Q: What does PET-OMAD-S (machine-learned potential) give for CsCuBr2I [I4/mmm]?
A: The conventional cell volume (20 atoms) is 634.6 Å³ and the volume per atom is 31.73 Å³.

Task: estimate the PBEsol result for InAl3Sb2As2 [C2].
Answer: conventional cell volume (16 atoms) 432.3 Å³ and volume per atom 27.02 Å³

Q: What does r2SCAN+rVV10 give for DySb2AsSe6 [P21/m]?
A: The conventional cell volume (20 atoms) is 526.2 Å³.

Task: estimate the r2SCAN result for NaMg3Al8 [No. 156].
Answer: conventional cell volume (12 atoms) 226.2 Å³

Q: What does PBEsol give for TiMn4Te4 [No. 87] (remark: doubtful)?
A: The conventional cell volume is 346.3 Å³ and the number of formula units Z is 2.

Task: estimate the MACE-MPA-0 (machine-learned potential) result for BiRuO3 [No. 160].
Answer: conventional cell volume (hexagonal axes) 202.0 Å³ and number of atoms in the cell 15

Task: estimate the PBEsol result for YOF [P63/mmc].
Answer: conventional cell volume 161.8 Å³ and number of formula units Z 4

Task: estimate the r2SCAN result for Ti2N2O [No. 139].
Answer: conventional cell volume 141.5 Å³, number of atoms in the cell 10 and volume per atom 14.15 Å³